Computed values

We ran r2SCAN meta-GGA on monoclinic BaAu3Si2 (C2/m) and found that its second-order elastic constant C44 is 47.8 GPa, its second-order elastic constant C55 is 44.7 GPa, its second-order elastic constant C66 is 19.6 GPa, its second-order elastic constant C15 is 24.9 GPa, its second-order elastic constant C25 is -16.3 GPa and its second-order elastic constant C35 is -17.9 GPa.

When monoclinic B3AsO6 (C2) is calculated with r2SCAN meta-GGA, the second-order elastic constant C46 is -6.0 GPa.

When tetragonal MoPt7 (I4/mmm) is calculated with r2SCAN meta-GGA, the second-order elastic constant C11 is 345 GPa, the second-order elastic constant C12 is 243 GPa, the second-order elastic constant C13 is 230 GPa, the second-order elastic constant C33 is 355 GPa, the second-order elastic constant C44 is 100 GPa and the second-order elastic constant C66 is 123 GPa.

We ran r2SCAN meta-GGA on tetragonal Ta2FeRh9 (P4/mmm) and found that its second-order elastic constant C11 is 412 GPa, its second-order elastic constant C12 is 197 GPa, its second-order elastic constant C13 is 198 GPa, its second-order elastic constant C33 is 407 GPa, its second-order elastic constant C44 is 186 GPa and its second-order elastic constant C66 is 189 GPa.

When triclinic C2H12F6N2O6P2U2 (P-1) is calculated with r2SCAN+rVV10, the second-order elastic constant C45 is -1.5 GPa, the second-order elastic constant C46 is -1.4 GPa and the second-order elastic constant C56 is -6.1 GPa.

When CaLaRh2Al (Imm2) is calculated with r2SCAN meta-GGA, the second-order elastic constant C44 is 20.2 GPa, the second-order elastic constant C55 is 24.2 GPa and the second-order elastic constant C66 is 33.7 GPa.

When orthorhombic Nb12Rh3Ir (Pmmm) is calculated with r2SCAN meta-GGA, the second-order elastic constant C44 is 74.1 GPa, the second-order elastic constant C55 is 74.2 GPa and the second-order elastic constant C66 is 74.4 GPa.

We ran r2SCAN meta-GGA on rhombohedral LaMg3Rh8 (R3m) and found that its second-order elastic constant C11 is 233 GPa, its second-order elastic constant C12 is 130 GPa, its second-order elastic constant C13 is 112 GPa, its second-order elastic constant C33 is 226 GPa, its second-order elastic constant C44 is 45.1 GPa and its second-order elastic constant C14 is -19.9 GPa.

When Ca3MgPd4 (P4/mmm) is calculated with r2SCAN meta-GGA, the second-order elastic constant C11 is 85.8 GPa, the second-order elastic constant C12 is 56.6 GPa, the second-order elastic constant C13 is 54.9 GPa, the second-order elastic constant C33 is 104 GPa, the second-order elastic constant C44 is 31.0 GPa and the second-order elastic constant C66 is 31.6 GPa.

We ran r2SCAN meta-GGA on cubic Gd4RuCd (F-43m) and found that its second-order elastic constant C11 is 93.7 GPa, its second-order elastic constant C12 is 38.4 GPa and its second-order elastic constant C44 is 23.2 GPa.

We ran r2SCAN meta-GGA on monoclinic ScRuGa2 (P21/m) and found that its second-order elastic constant C11 is 224 GPa, its second-order elastic constant C12 is 105 GPa, its second-order elastic constant C13 is 85.3 GPa, its second-order elastic constant C22 is 158 GPa, its second-order elastic constant C23 is 96.6 GPa and its second-order elastic constant C33 is 193 GPa.

When monoclinic Ta2NbSe6 (C2/m) is calculated with r2SCAN+rVV10, the second-order elastic constant C11 is 51.8 GPa, the second-order elastic constant C12 is 16.7 GPa, the second-order elastic constant C13 is 43.9 GPa, the second-order elastic constant C22 is 136 GPa, the second-order elastic constant C23 is 21.0 GPa and the second-order elastic constant C33 is 71.7 GPa.